Simulation summary

RbYS₂(0001) [R-3m] on a NaHoS₂(0001) [R-3m] substrate was studied in r²SCAN+rVV10, where its ideal work of separation equals 1.20 J/m2, its shortest interfacial contact distance equals 3.04 Å and its interfacial dipole equals -1.85 eV.
FeP₂(001) [Pnnm] on a WSe₂(0001) [P6₃/mmc] substrate was studied in r²SCAN+rVV10, where its ideal work of separation equals 0.689 J/m2, its shortest interfacial contact distance equals 2.46 Å and its interfacial dipole equals 0.442 eV.
HfO₂(010) [Pbca] on an AlGaN₂(100) [Pmc2₁] [wurtzite (11-20)] substrate was studied in r²SCAN+rVV10, where its ideal work of separation equals 4.65 J/m2, its shortest interfacial contact distance equals 1.78 Å and its interfacial dipole equals 0.74 eV.
Within r²SCAN+rVV10, ScAlN₂(100) [Pmc2₁] [wurtzite (11-20)] on a HfS₃(001) [P2₁/m] substrate is found to have an ideal work of separation of 0.586 J/m2, a shortest interfacial contact distance of 2.77 Å and an interfacial dipole of -1.29 eV.
Within r²SCAN+rVV10, TaMoN(001) [P4/nmm] on a V(100) [Im-3m] substrate, lattice match 3 is found to have an ideal work of separation of 2.60 J/m2, a shortest interfacial contact distance of 2.08 Å and a work function difference (TaMoN minus V) of -1.21 eV.
Within r²SCAN+rVV10, MgBr₂(0001) [P-3m1] on a ZrCl₂(0001) [R3m] substrate, lattice match 2 is found to have an ideal work of separation of 0.196 J/m2, a shortest interfacial contact distance of 3.48 Å and an interfacial dipole of 0.0437 eV.
Pmn21 WTe2(001) on I-42d ZnSnP2(110) was studied in r²SCAN+rVV10 (remark: this method failed a lab check: work of separation), where its ideal work of separation equals 0.26 J/m2.
Within r²SCAN+rVV10, Cu₂SnTe₃(101) [Imm2] on a HfO₂(101) [P4₂/nmc] substrate, lattice match 2 (remark: this method failed a lab check: work of separation) is found to have an ideal work of separation of 0.644 J/m2.
TiPtSn(110) [F-43m] on a Cu₃VS₄(110) [P-43m] substrate was studied in r²SCAN+rVV10, where its ideal work of separation equals 1.63 J/m2, its shortest interfacial contact distance equals 2.29 Å and its interfacial dipole equals -1.14 eV.
CuS₂(100) [Pa-3] on a Ni₂B(101) [I4/mcm] substrate was studied in r²SCAN+rVV10, where its ideal work of separation equals 1.96 J/m2, its shortest interfacial contact distance equals 1.98 Å and its work function difference (CuS₂ minus Ni₂B) equals 0.247 eV.
MgGeP₂(110) [I-42d] on a Na₂PtO₂(001) [Immm] substrate was studied in r²SCAN+rVV10, where its ideal work of separation equals 0.497 J/m2, its shortest interfacial contact distance equals 2.05 Å and its interfacial dipole equals 1.61 eV.
Within r²SCAN+rVV10, SrO(100) [Fm-3m] on a La₂SiO₅(100) [P2₁/c] substrate is found to have an ideal work of separation of 1.15 J/m2, a shortest interfacial contact distance of 2.43 Å and an interfacial dipole of -0.06 eV.
Within r²SCAN+rVV10, ZrO₂(110) [Fm-3m] on a SiO₂(100) [I-42d] substrate is found to have an ideal work of separation of 2.26 J/m2, a shortest interfacial contact distance of 1.62 Å and an interfacial dipole of -2.97 eV.
P63/mmc Zr(10-10) on P-3m1 MgAl2C2(10-11) was studied in r²SCAN+rVV10 (remark: this method failed a lab check: work of separation), where its ideal work of separation equals 2.69 J/m2.
Within r²SCAN+rVV10, Au(001) on C-ended MoC(0001) (tungsten carbide structure) is found to have an ideal work of separation of 2.58 J/m2, a W_adh (upper limit 2 × metal surface energy) of 2.58 J/m2 and an interfacial separation of 1.71 Å.
Within r²SCAN+rVV10, InSbS₃(001) [Pnma] on a Ba₄Sb₂O(001) [I4/mmm] substrate is found to have an ideal work of separation of 0.656 J/m2, a shortest interfacial contact distance of 2.73 Å and an interfacial dipole of 1.18 eV.
Dy₂O₂Te(103) [I4/mmm] on a GaAs(110) [F-43m] substrate was studied in r²SCAN+rVV10, where its ideal work of separation equals 0.64 J/m2, its shortest interfacial contact distance equals 2.02 Å and its interfacial dipole equals -0.67 eV.
GaSb(110) [F-43m] on a La₂Hf₂O₇(110) [Fd-3m] substrate was studied in r²SCAN+rVV10, where its ideal work of separation equals 0.501 J/m2, its shortest interfacial contact distance equals 1.89 Å and its interfacial dipole equals 1.37 eV.
Ba₃Nb₂O₈(01-12) [R-3m] on a BaTiO₃(100) [P4mm] substrate was studied in r²SCAN+rVV10, where its ideal work of separation equals 1.32 J/m2, its shortest interfacial contact distance equals 1.87 Å and its interfacial dipole equals -1.18 eV.
Mo₂B(211) [I4/mcm] on a BaZrO₃(100) [Pm-3m] substrate was studied in r²SCAN+rVV10 (remark: this method failed a lab check: work of separation), where its ideal work of separation equals 1.87 J/m2.
BeO(10-10) [P6₃mc] on a LiTa₃O₈(010) [C2/c] substrate was studied in r²SCAN+rVV10, where its ideal work of separation equals 1.15 J/m2, its shortest interfacial contact distance equals 1.68 Å and its interfacial dipole equals -0.35 eV.
Within r²SCAN+rVV10, LaMg₃(100) [Fm-3m] on a W(111) [Im-3m] substrate, lattice match 4 is found to have an ideal work of separation of 3.07 J/m2, a shortest interfacial contact distance of 2.70 Å and a work function difference (LaMg₃ minus W) of -0.821 eV.
ZnF₂(100) [P4₂/mnm] on a BP(110) [F-43m] substrate was studied in r²SCAN+rVV10, where its ideal work of separation equals 2.52 J/m2, its shortest interfacial contact distance equals 1.47 Å and its interfacial dipole equals -0.33 eV.
Within r²SCAN+rVV10, I4/m XeIF7(112) on F-43m InAs(110) is found to have an ideal work of separation of 0.91 J/m2, a shortest interfacial contact distance of 1.78 Å and an interfacial dipole of 1.41 eV.
Within r²SCAN+rVV10, Co(100) [Fm-3m] on a MnF₂(100) [P4₂/mnm] substrate (remark: this method failed a lab check: work of separation) is found to have an ideal work of separation of 0.90 J/m2.
Within r²SCAN+rVV10, Zr₅Ge₃(0001) [P6₃/mcm] on a Ru(0001) [P6₃/mmc] substrate is found to have an ideal work of separation of 4.03 J/m2, a shortest interfacial contact distance of 2.47 Å and a work function difference (Zr₅Ge₃ minus Ru) of -1.09 eV.
LaPd₃(100) [Pm-3m] on an Ag₂SiS₃(001) [P2₁/c] substrate was studied in r²SCAN+rVV10 (remark: this method failed a lab check: work of separation), where its ideal work of separation equals 1.60 J/m2.
Within r²SCAN+rVV10, Mo(110) [Im-3m] on a ThNi₂(10-11) [P6/mmm] substrate is found to have an ideal work of separation of 3.86 J/m2, a shortest interfacial contact distance of 2.39 Å and a work function difference (Mo minus ThNi₂) of 1.32 eV.
Within r²SCAN+rVV10, Si(110) [Fd-3m] on a GdGaO₃(001) [Pnma] substrate is found to have an ideal work of separation of 2.12 J/m2, a shortest interfacial contact distance of 1.65 Å and an interfacial dipole of 0.61 eV.
Within r²SCAN+rVV10, Im-3m Na(110) on P4132 Ta3Al2C(110) is found to have an ideal work of separation of 1.29 J/m2, a shortest interfacial contact distance of 2.76 Å and a work function difference (Na minus Ta₃Al₂C) of -1.33 eV.
Pt₂Ge₃(001) [Pnma] on a KErS₂(0001) [R-3m] substrate was studied in r²SCAN+rVV10 (remark: this method failed a lab check: work of separation), where its ideal work of separation equals 0.34 J/m2.
Within r²SCAN+rVV10, ZnCN₂(110) [I-42d] on a GaAs(110) [F-43m] substrate is found to have an ideal work of separation of 0.432 J/m2, a shortest interfacial contact distance of 2.06 Å and an interfacial dipole of 0.121 eV.